Calculated properties

crystal; space group; theory; remark; magnetic moment [μB/formula unit]
Dy₂MgSi₂; P4/mbm, tetragonal; r2SCAN; 4f moments left out; 0.00
Co₆PdPt; P6̄m2, hexagonal; r2SCAN; -; 12.0
Cu₂BeSiTe₄; I4̄, tetragonal; r²SCAN+rVV10; -; 0.00
Fe2O3; C2/c; r²SCAN+U+rVV10; -; 0.00
Fe3Ge; Pm-3m; revPBE; -; 6.74
LaNiNb₂O₇F; P4/mmm, tetragonal; MS-PBEl; another spin order may be lower; 2.00
Hf₃Te₂; P3̄m1, trigonal; optB86b-vdW; -; 0.00
Na₂Li₅Cu₂Cl₁₁; P1̄, triclinic; r2SCAN; -; 0.00